Calculated properties

1. Li3SbSe3 (R3c, rhombohedral): r2SCAN minimum lithium–selenium bond distance d_min 2.54 angstrom, minimum antimony–selenium bond distance d_min 2.59 angstrom
2. F-43m SiGe(110) on R-3 BiI3(01-12): r2SCAN+rVV10 separation work 0.71 J m⁻², minimum interfacial distance 2.54 angstrom
3. TaMn3S8 (R-3m): rVV10 formation energy per atom -0.80 eV per atom
4. Sn3SbAs2 (P-3m1, trigonal): r2SCAN+rVV10, from the Fermi surface average Drude plasma frequency 7.85 eV